[r²SCAN+rVV10] monoclinic Rb₂PtI₄Cl₂ (space group C2/m): effective electron mass in the b direction = 0.38 m_e, electron effective mass along c = 0.46 m_e, effective electron mass along a* = 1.3 m_e
[rVV10] chalcopyrite AgGaS2 (space group I-42d): a-axis length = 5.816 angstrom, c-axis lattice parameter = 10.570 angstrom; vs lab value: a = 5.757 Å
[r²SCAN+rVV10] hexagonal CsScS₂ (space group P6₃/mmc), (112̄0) slab, 5.7 Å film: conduction band minimum below the vacuum level = 2.30 eV
[DFT (r2SCAN)] orthorhombic BiCu₃O₂(SeO₃)₂Cl (space group Pmmn): energy required to separate the solid into free neutral atoms = 3.80 eV per atom
[r²SCAN+rVV10] monoclinic Tl₂Np₂ZrSe₆ (space group C2/m): hull distance = 27 meV atom⁻¹, E_coh per atom = 4.74 eV per atom, volumetric mass density = 7.16 g/cm^3, ΔEf with SOC = -1.335 eV per atom
[DFT (r2SCAN)] Pr2O2S (space group P-3m1): ε∞ = 4.89, ε0 − ε∞ = 8.73, n = 2.21, birefringence Δn = 0.001, electronic zero-frequency reflectivity R(0) = 0.142, electronic part of the polarisability (αel) = 13.0 Å³ per formula unit
[DFT (r2SCAN)] monoclinic GeSe₂O₆ (space group P2₁/c), -1% biaxial strain in the (100) plane: lowest zone-centre optic mode frequency (negative when imaginary) = 80.84 cm-1, average high-frequency dielectric constant = 3.370, zero-frequency electronic refractive index (directional average) = 1.836
[DFT (r2SCAN)] orthorhombic La₂GeNbN₅ (space group Cmc2₁): average volume per atom = 13.9 A^3/atom
[r²SCAN+rVV10] InSn2Se4 (space group I-42d): reflectance dip wavelength = 460 nm, reflectance R(λ_dip) = 32 %
[r²SCAN with HSE06 band edges] tetragonal SrAu₂O₄ (space group I4₁/a), missing Au atom: zero-phonon line (ZPL) for hole capture at q = -1 = 1.71 eV
[r²SCAN+rVV10 with HSE06 band edges] ZrSe₃ monolayer on a Cu(111) electrode (remark: the sheet didn't stay whole; this method failed a lab check: a barrier's change between two contacts, against spectra): n-type Schottky barrier = 0.217 eV, p-type Schottky barrier = 1.007 eV
[hybrid DFT (HSE06)] Ru8Cu (space group I4/mmm): average volume per atom = 13.2 A^3/atom
[r²SCAN+rVV10] FrGdCuS3 (space group Cmcm): volume magnetization μ0M = 0.43 T, spin polarization of the density of states at the Fermi level = 100 %
[HSE06 + SOC] tetragonal CuBe₂GaTe₄ (space group I4̄2m): intrinsic Seebeck coefficient at 900 K = -19 μV/K
[r²SCAN+rVV10] C14H20N2NaO2P (space group Cc), N and O on each other's sites, charge: 0: formation energy of a pair of neighbouring anti-site defects = 1.08 eV
[DFT (r2SCAN)] rhombohedral AgAu₁₂Al₆ (space group R3̄): N(EF) with SOC = 0.27 per eV per atom
[rev-vdW-DF2] monoclinic Sr₂MgPbS₄ (space group P2/m): effective mass of electrons = 0.36 m_e
[DFT (r2SCAN)] tetragonal Mg₂InSn₂ (space group P4/mbm): orbital-resolved DOS at EF for In 5s (eV⁻¹ per In atom) = 0.11, orbital-resolved DOS at EF for In 5p (eV⁻¹ per In atom) = 0.22, orbital-resolved DOS at EF for Sn 5s (eV⁻¹ per Sn atom) = 0.050, orbital-resolved DOS at EF for Sn 5p (eV⁻¹ per Sn atom) = 0.47
[DFT (r2SCAN)] monoclinic LaGeS₃ (space group P2₁/c): unsigned quadrupole coupling constant (QCC) of Ge = 28.8 MHz, highest NQR transition frequency for Ge = 4.69 MHz
[r²SCAN+rVV10 with HSE06 band edges] Rb2PtCl6 (space group Fm-3m), interstitial Cl: ZPL position for electron capture by a center of charge 0 = 1.83 eV, Franck–Condon shift for electron capture at charge 0 = 2.04 eV
[DFT (r2SCAN)] orthorhombic La₄O₂NTe₂F (space group C222): calculated E_gap = 2.46 eV
[r²SCAN+rVV10 shifted to the HSE06 gap] C12H11NO2S (space group P-1): refractive index at 589 nm for light polarized at 29° to a = 1.54, refractive index at 589 nm in a direction 21° from the b axis = 1.98, refractive index (589 nm, 39° from c) = 2.34
[DFT (r2SCAN)] orthorhombic LuNiAl₄ (space group Cmcm): unsigned quadrupole coupling constant (QCC) of Ni = 8.04 MHz, highest NQR transition frequency for Ni = 4.52 MHz
[hybrid DFT (HSE06)] monoclinic RaMn(PO₄)₂ (space group C2/m): calculated minimum vertical gap between the valence and conduction bands = 3.41 eV, calculated electronic band gap Eg with SOC included = 3.40 eV